When CuScCl4 in I-4 is calculated with r2SCAN, the cell volume (12 atoms) is 321.1 Å³. We ran r2SCAN on intermetallic MnPt4Cd3 in Pmmm, orthorhombic and found that its volume of the conventional unit cell is 132.3 Å³ and its number of atoms in the cell is 8.